Computed values

r²SCAN+rVV10 predicts that a neutral missing S atom (v<sub>S</sub>) in HfPt<sub>4</sub>S<sub>2</sub>Se<sub>8</sub> [#164] (periodic cell with 45 atoms) has a computed E<sub>gap</sub> (HOMO-LUMO) of 0.075 eV. DFT (LDA) gives TiS2I2 [C2/m] a computed E<sub>gap</sub> (HOMO-LUMO) of 0.601 eV. HISS gives a neutral F interstitial in Ba2La2CoTe2O12 [R-3] (38-atom cell) a computed E<sub>gap</sub> (HOMO-LUMO) of 1.669 eV, a net μ<sub>spin</sub> per cell of 7 μB and a maximum spin magnetic moment on a single atom of 3.204 μB. BEEF-vdW predicts that Os at the Ir position (Os<sub>Ir</sub>) in HfFeIrGa [#216] (site fraction 1/8) has a computed E<sub>gap</sub> (HOMO-LUMO) of 0.000 eV. HSE06+D3(BJ) gives Re at the Mo position (Re<sub>Mo</sub>) (site 3 of 4) in WMo<sub>4</sub>S<sub>8</sub>Se<sub>2</sub> [#8] (site fraction 1/12) (remark: doubtful: the moment doesn't fit the electron count, so bands are partly filled on this k-mesh) a computed E<sub>gap</sub> (HOMO-LUMO) of 0.000 eV, a net μ<sub>spin</sub> per cell of 0.778 μB and a maximum spin magnetic moment on a single atom of 0.224 μB. B3PW91 gives Ni substituting for Ir in NaPbIrH6 [F-43m] (1 in 4) a computed E<sub>gap</sub> (HOMO-LUMO) of 0.000 eV. HISS gives AlBiO<sub>4</sub> [#65] a computed E<sub>gap</sub> (HOMO-LUMO) of 2.373 eV. DFT-HSE06 gives CdHg<sub>5</sub>Te<sub>6</sub> [#1] a computed E<sub>gap</sub> (HOMO-LUMO) of 0.118 eV.